Calculated properties

Calculations on tetragonal Mn₃Pd₄Ga in I4/mmm, no. 139 with DFT-r2SCAN yield a slope of ln(magnetic moment) vs. ln(volume) of 0.34 and a bulk modulus of elasticity of 145 GPa.

With r²SCAN+rVV10, we obtain for trigonal Na₂HfBr₆ in P3̄1m, no. 162 an effective mass of holes in the a–b plane of 4.5 mₑ and a hole effective mass along c of 0.51 mₑ.

Calculations on fcc Au(111)/tetragonal CuAlSe₂(103) with r²SCAN+rVV10 yield a minimum interfacial distance of 2.47 angstrom and an interface dipole barrier of -0.294 eV.

With r²SCAN+rVV10, we obtain for trigonal KYPuCl₆ in P3̄1c, no. 163 an E_hull of 58 meV per atom, a cohesive energy per atom of 4.34 eV atom⁻¹, a calculated density of 3.45 g/cm3 and an energy of formation including the spin-orbit interaction of -2.431 eV atom⁻¹.

With r²SCAN with HSE06 band edges, we obtain for interstitial H in monoclinic ordered Ga₀.₁₂₅Al₀.₈₇₅N in Cm, no. 8 (at the defect's most favorable μ limit) a ΔHf (EF = E_VBM + Eg/2) of 2.44 eV.

With r²SCAN+rVV10, we obtain for Pnma YAlO3(001) on F-43m ZnS(110) an ideal work of separation (W_sep) of 1.44 J/m2, a minimum interfacial distance of 1.97 angstrom and an interface dipole barrier of -1.28 eV.

Calculations on CaMg13 in Fm-3c with DFT-r2SCAN yield a principal component of the electric field gradient at the calcium site of 0.00 ×10²¹ V/m².

Calculations on triclinic Li₆AsS₅At in P1, no. 1 with DFT-r2SCAN yield a ΔEf of -1.1 eV atom⁻¹.

With rVV10, we obtain for a two-dimensional structure of monoclinic TiMoReS₆ in Cm, no. 8 (number of layers: 1) a cleavage energy of 0.5 J/m2.

With DFT-r2SCAN, we obtain for tetragonal W₂Al in I4/mmm, no. 139 a mean atomic volume of 16 Å^3/atom.

With r²SCAN+U, we obtain for orthorhombic MnIn₂O₅ in Pnma, no. 62 a ∂Eg/∂p of 22.9 meV/GPa, a computed volumetric deformation potential of the energy gap of -4.35 eV, a computed dE_g^dir/d ln V of -4.35 eV, a slope of ln(magnetic moment) vs. ln(volume) of 0.45 and a bulk modulus of elasticity of 190 GPa.

Calculations on 1L arsenene supported on PtTe with r²SCAN+rVV10 with HSE06 band edges (remark: this method failed a lab check: a barrier's change between two contacts, against spectra) yield an n-type Schottky barrier height of 1.105 eV and a p-type Schottky barrier height of 1.00 eV.

With DFT-HSE06, we obtain for monoclinic HfSi₅N₈ in C2/m, no. 12 a mean atomic volume of 11 Å^3/atom.

Calculations on a sheet of GaTeSiAs in P3m1 (3 layers) with GAM (remark: doubtful) yield a conduction band minimum below the vacuum level of 4.6 eV.

Calculations on AgPbScF6 in P-31c with DFT-r2SCAN yield an average partial charge on silver by Bader partitioning of 0.79 e, an average partial charge on lead by Bader partitioning of 1.66 e, an average partial charge on scandium by Bader partitioning of 2.25 e and an average partial charge on fluorine by Bader partitioning of -0.78 e.

With DFT-r2SCAN, we obtain for orthorhombic LaOSe in Cmce, no. 64 a computed Eg^dir of 1.73 eV.